formula	symmetry	functional	cell volume V [Å³]	number of atoms in the cell	volume per atom [Å³]
Pt5In2	Cccm	r²SCAN	478.1	28	17.07